Computed values

* Yb2CdO2(SO4) in P-1: r2SCAN V_zz at the Cd nucleus 20.6 ×10²¹ V/m², η_Q(Cd) 0.16, V_zz at the S nucleus 1.98 ×10²¹ V/m², η_Q(S) 0.99, absolute value of the nuclear quadrupole coupling constant of sulfur 3.32 MHz, frequency of the uppermost S NQR line 1.91 MHz
* rhombohedral Ba2Pd6GaB in R-3m, no. 166: r2SCAN mean Bader charge on barium atoms 1.26 e, mean Bader charge on palladium atoms -0.47 e, mean Bader charge on gallium atoms 0.21 e, mean Bader charge on boron atoms 0.07 e
* Mo2OsB2 in Pnnm: r2SCAN CIE 1976 lightness 82, CIELAB red-green coordinate a* 0.00, b* coordinate in CIELAB colour space 4, C* value in CIELAB color space 4
* Hf3Ru4Ga in Pmmm: r2SCAN average Bader volume of Hf 12.4 Å3, average Bader volume of Ru 19.4 Å3, average Bader volume of Ga 13.0 Å3
* trigonal InGa2Al3As6 in P3m1, no. 156, +1.5% biaxial strain in the (0001) plane: r2SCAN min. optical phonon freq. at Γ (imag. as negative) 36.30 1/cm
* tetragonal SrTiO3 in P4mm, no. 99, Ti self-interstitial: r2SCAN with HSE06 band edges (remark: further charges may be stable; By its imaginary polar vibration the perfect crystal would distort at 0 K, and these numbers are for the undistorted form) PL band width W(300 K) for hole capture by the +3 state 0.51 eV
* monoclinic RuSiO4 in C2, no. 5: r2SCAN (remark: the magnetic order is undecided) magnetic moment per atom 0.03 Bohr magnetons per atom
* normal spinel Mg2TiO4 in Fd-3m, no. 227, Pr incorporated on the Mg sublattice: r2SCAN with HSE06 band edges (remark: further charges may be stable; 4f levels left out) E(0/+) - E_VBM 5.21 eV, E_CBM - E(0/+) 1.09 eV
* hexagonal Sn2GePb in P-6m2, no. 187: LDA computed E_gap 0.00 eV
* triclinic Mg6S2Te3Se in P1, no. 1: LDA average electron effective mass 0.18 m_0
* monoclinic MgPd7Sb2As2 in C2/m, no. 12: HSE06 (remark: doubtful: it includes the strain energy of another functional's geometry) E_form -0.53 eV per atom
* monoclinic CoRuS4 in P2_1/c, no. 14: r2SCAN N(E_F) 0.073 per eV per atom